DFT results

CaSnAs2O8 in C2/m, no. 12
functional: HSE06
calculated band gap: 4.31 eV